Simulation summary

HgTa₈ (space group #139) | PET-OMat-S (machine-learned potential) | lowest optical phonon frequency at Γ (imaginary shown as negative) 62.18 cm^-1
Nb(110)/SrO-ended SrTiO₃(001) stack | r2SCAN+rVV10 with HSE06 band edges | electron barrier height 0.0739 eV